Computed values

zirconium titanium nitride Zr3TiN4 (R-3m, rhombohedral); DFT-r2SCAN; superconducting pairing gap 2.1 meV; relative spread of the superconducting gap 34 %; London magnetic penetration depth 38 nm; coherence length in the superconducting state 43 nm; electronic specific heat coefficient γ including electron-phonon enhancement 12 mJ/(K² mol of formula units); total density of states at EF (spin up + spin down) 0.35 per eV per atom
Mg5In2 intermetallic (Ibam, orthorhombic); DFT-r2SCAN; superconducting pairing gap 0.021 meV; London magnetic penetration depth 44 nm; coherence length in the superconducting state 6100 nm; electronic specific heat coefficient γ including electron-phonon enhancement 7.7 mJ/(K² mol of formula units); total density of states at EF (spin up + spin down) 0.34 per eV per atom; plasma frequency ωp 5.3 eV
Y2AgAu3Al4 (P-4m2); DFT-r2SCAN; superconducting pairing gap 0.035 meV; London magnetic penetration depth 43 nm; coherence length in the superconducting state 3000 nm; electronic specific heat coefficient γ including electron-phonon enhancement 14 mJ/(K² mol of formula units); total density of states at EF (spin up + spin down) 0.42 per eV per atom; plasma frequency ωp 5.4 eV
LaAg2Zn3 (P6/mmm); DFT-r2SCAN; superconducting pairing gap 0.24 meV; relative spread of the superconducting gap 74 %; London magnetic penetration depth 49 nm; coherence length in the superconducting state 360 nm; electronic specific heat coefficient γ including electron-phonon enhancement 10 mJ/(K² mol of formula units); total density of states at EF (spin up + spin down) 0.46 per eV per atom
YRhZn intermetallic (Pnma, orthorhombic); DFT-r2SCAN; superconducting pairing gap 0.036 meV; London magnetic penetration depth 59 nm; coherence length in the superconducting state 1900 nm; electronic specific heat coefficient γ including electron-phonon enhancement 5.0 mJ/(K² mol of formula units); total density of states at EF (spin up + spin down) 0.50 per eV per atom; plasma frequency ωp 3.9 eV
thorium nickel hydride ThNi2H2 (P6/mmm, hexagonal); PBEsol with spin–orbit coupling; superconducting pairing gap 0.11 meV; London magnetic penetration depth 47 nm; coherence length in the superconducting state 660 nm; electronic specific heat coefficient γ including electron-phonon enhancement 7.7 mJ/(K² mol of formula units); total density of states at EF (spin up + spin down) 0.45 per eV per atom; plasma frequency ωp 5.1 eV
TaW intermetallic (Fd-3m, cubic); DFT-r2SCAN; superconducting pairing gap 0.041 meV; London magnetic penetration depth 30 nm; coherence length in the superconducting state 2700 nm; electronic specific heat coefficient γ including electron-phonon enhancement 4.8 mJ/(K² mol of formula units); total density of states at EF (spin up + spin down) 0.72 per eV per atom; plasma frequency ωp 7.9 eV